Calculated properties

GaNaGeTe3 (Cmcm); r2SCAN+rVV10; interband onset: 0.54 eV; sunlight absorbed by an opaque piece: 60 %; daylight through a 10 nm film: 27 %; width of hyperbolic range: 0.00 eV; mean interband ε2 from 800 to 2500 nm: 2.5
Mn2YBaO5 (P4/nmm); r2SCAN+U; interband onset: 0.77 eV; sunlight absorbed by an opaque piece: 80 %; daylight through a 10 nm film: 89 %; width of hyperbolic range: 0.01 eV; mean interband ε2 from 800 to 2500 nm: 4.5
Sc2Po3 (C2/m); r2SCAN+rVV10; interband onset: 0.87 eV; sunlight absorbed by an opaque piece: 58 %; daylight through a 10 nm film: 32 %; width of hyperbolic range: 0.00 eV; mean interband ε2 from 800 to 2500 nm: 3.6
HfTe2 (P63mc); r2SCAN+rVV10; interband onset: 0.83 eV; plasmonic quality −ε1/ε2 at 633 nm: 0.24; sunlight absorbed by an opaque piece: 57 %; width of hyperbolic range: 0.00 eV; mean interband ε2 from 800 to 2500 nm: 8.9